| compound | symmetry | theory | result |
|---|---|---|---|
| rhombohedral CoFeO3 | R-3 | GGA-PBE | unit cell volume (hexagonal axes, Z = 6) 282.4 Å³ |
| tetragonal B2In3N4P | I-4m2 | rMS-RPBEl | unit cell volume 257.7 Å³; number of atoms in the cell 20 |
| trigonal TiNaKF6 | P312 | WC | cell volume V 152.2 Å³; number of formula units Z 1 |
| rhombohedral Bi2TeSe6 | R-3m | r2SCAN+rVV10 | volume of the unit cell (hexagonal axes) 777.6 Å³; number of atoms in the cell 27; volume per atom 28.80 Å³ |
| chalcopyrite InCuSe2 | I-42d | N12 | unit-cell volume (16 atoms) 389.2 Å³ |
| 3R-NbS2 | R3m | HSE06+D3(BJ) | unit cell volume (hexagonal axes) 162.6 Å³; number of atoms in the cell 9; volume per atom 18.06 Å³ |
| orthorhombic GeSi3O8 | Cmmm | rVV10 | conventional cell volume 205.4 Å³; number of formula units Z 2; volume per atom 8.557 Å³ |
| orthorhombic Zr2TiHfS8 | C222 | GGA-PBE | volume of the conventional unit cell 558.7 Å³; number of atoms in the cell 24 |